formula & space group & theory & result \\
\hline
LiVO2 & C2/m & r2SCAN+U & volume of the unit cell 71.52 Å³; number of formula units Z 2 \\
ScGeTe4 & Cmc21 & r2SCAN+rVV10 & unit cell volume 713.5 Å³; number of atoms in the cell 24 \\
orthorhombic HfZr2Ta5Si4 & Cmm2, orthorhombic & MACE-MPA-0 (machine-learned potential) & cell volume V 412.7 Å³; number of formula units Z 2 \\
LaMn2AlGaC & P4mm & GGA-PBEsol & unit cell volume (Z = 1) 87.38 Å³; volume per atom 14.56 Å³ \\